Q: What does hybrid DFT (HSE06) give for intermetallic PtMn in No. 123 (+0.8% uniaxial strain along [001])?
A: The magnetic moment is 0.0 μB per atom.

Task: estimate the DFT-PBE result for the europium bismuth tungsten oxide EuBiW2O9 in No. 62.
Answer: magnetic moment 0.5 μB per atom

Task: estimate the r2SCAN+U result for NaCeIn2I6 in R3.
Answer: magnetic moment 0.1 μB per atom

Q: What does r2SCAN+U give for the lanthanum iron americium oxide LaFe2AmO6 in No. 31?
A: The magnetic moment is 0.6 μB per atom.

Q: What does r2SCAN+U give for CeAc(BO3)2 in No. 15?
A: The magnetic moment is 0.1 μB per atom.

Task: estimate the r2SCAN+U result for the zinc iron oxide ZnFe5O8 in No. 119.
Answer: magnetic moment 1.1 μB per atom
When Zn0.5Fe2.5O4 (alloy, spinel, Fd-3m) is measured, the saturation moment per atom is 0.829 μB.

Q: What does r2SCAN+U give for Mn2Ti3O8 in C2/m?
A: The magnetic moment is 0.0 μB per atom.

Q: What does DFT (r2SCAN) give for intermetallic CoPd2Au6Cd9 in No. 12?
A: The magnetic moment is 0.0 μB per atom.

Q: What does hybrid DFT (HSE06) give for the hafnium iron oxide HfFe2O in No. 65 (spins parallel)?
A: The magnetic moment is 1.4 μB per atom.

Task: estimate the DFT (r2SCAN) result for the iron gallium germanide Fe4GaGe3 in No. 146.
Answer: magnetic moment 1.0 μB per atom

Task: estimate the SCAN result for VSnS3Se in No. 6.
Answer: magnetic moment 0.2 μB per atom

Task: estimate the DFT (r2SCAN) result for the ytterbium rhenium oxide YbRe3O12 in No. 176.
Answer: magnetic moment 0.1 μB per atom

Task: estimate the r2SCAN+U result for the strontium plutonium chloride Sr2PuCl8 in No. 12.
Answer: magnetic moment 0.4 μB per atom

Q: What does DFT (r2SCAN) give for the vanadium cobalt silicide VCoSi in No. 62?
A: The magnetic moment is 0.0 μB per atom.

Q: What does DFT (r2SCAN) give for intermetallic LaCo2Ga5 in No. 71?
A: The magnetic moment is 0.0 μB per atom.

Q: What does r2SCAN+rVV10 give for CsGdS2 in P63/mmc?
A: The magnetic moment is 0.0 μB per atom.

Task: estimate the DFT (r2SCAN) result for the gallium silicide Ga2Si in No. 13.
Answer: magnetic moment 0.0 μB per atom

Q: What does DFT (r2SCAN) give for TiTaCrMn in F-43m?
A: The magnetic moment is 0.4 μB per atom.

Task: estimate the r2SCAN+rVV10 result for the yttrium palladium telluride Y5PdTe4 in No. 87.
Answer: magnetic moment 0.1 μB per atom

Task: estimate the DFT (r2SCAN) result for Ba2YFeO5 in P21/c.
Answer: magnetic moment 0.0 μB per atom

Q: What does DFT (r2SCAN) give for the barium copper ruthenium oxide Ba3CuRu2O9 in No. 11?
A: The magnetic moment is 0.0 μB per atom.

Q: What does DFT (r2SCAN) give for intermetallic LaPd2Ga2 in No. 129?
A: The magnetic moment is 0.0 μB per atom.

Q: What does DFT (r2SCAN) give for the potassium calcium technetium oxide K3Ca2TcO6 in No. 12?
A: The magnetic moment is 0.0 μB per atom.

Q: What does r2SCAN+U give for Fe3TiV2(PO4)6 in No. 1?
A: The magnetic moment is 0.0 μB per atom.

Q: What does HSE06+D3 give for the zinc gold oxide ZnAu2O4 in No. 141?
A: The magnetic moment is 0.0 μB per atom.

Q: What does DFT (r2SCAN) give for intermetallic NiRhPdPt in No. 119?
A: The magnetic moment is 0.7 μB per atom.

Q: What does PBEsol+U give for the strontium iron osmium oxide SrFeOsO6 in No. 149?
A: The magnetic moment is 0.4 μB per atom.

Q: What does hybrid DFT (HSE06) give for InAl7N8 in Cm?
A: The magnetic moment is 0.0 μB per atom.

Q: What does DFT-PBEsol give for Fe4Ni3 in I4/mmm (-1.2% uniaxial strain along [001])?
A: The magnetic moment is 1.6 μB per atom.

Task: estimate the DFT (r2SCAN) result for the iron indium silicide Fe8In2Si in No. 12.
Answer: magnetic moment 1.9 μB per atom

Task: estimate the DFT (LDA) result for chromium(II) chloride (CrCl2) in No. 36 (remark: not the ground state).
Answer: magnetic moment 1.3 μB per atom

Q: What does HSE06+D3 give for La2SeF4 in R-3m?
A: The magnetic moment is 0.0 μB per atom.